Simulation summary

[r2SCAN meta-GGA] Au6Ga2Al (P-62m): reflectance (450 nm) = 78 %, reflectance (550 nm) = 80 %, reflectance (633 nm) = 79 %, reflectance (650 nm) = 78 %
[r2SCAN meta-GGA] Ca5Au2Ga (I4/mcm): reflectance (450 nm) = 66 %, reflectance (550 nm) = 63 %, reflectance (633 nm) = 65 %, reflectance (650 nm) = 65 %
[r2SCAN meta-GGA] CaScAg2 (P4/mmm): reflectance (450 nm) = 44 %, reflectance (550 nm) = 53 %, reflectance (633 nm) = 56 %, reflectance (650 nm) = 56 %
[r²SCAN+rVV10] LiBaTe2 (P4/nmm): reflectance (450 nm) = 15 %, reflectance (550 nm) = 11 %, reflectance (633 nm) = 41 %, reflectance (650 nm) = 46 %
[r2SCAN meta-GGA] CePd6Bi (P4/mmm): reflectance (450 nm) = 54 %, reflectance (550 nm) = 52 %, reflectance (633 nm) = 50 %, reflectance (650 nm) = 50 %
[r2SCAN meta-GGA] CaMg3Zn3 (P63/m): reflectance (450 nm) = 76 %, reflectance (550 nm) = 78 %, reflectance (633 nm) = 78 %, reflectance (650 nm) = 78 %
[r2SCAN meta-GGA] NbNiAuZn (P4mm): reflectance (450 nm) = 43 %, reflectance (550 nm) = 53 %, reflectance (633 nm) = 59 %, reflectance (650 nm) = 59 %
[r2SCAN meta-GGA] TaV2B4 (Immm): reflectance (450 nm) = 49 %, reflectance (550 nm) = 51 %, reflectance (633 nm) = 55 %, reflectance (650 nm) = 56 %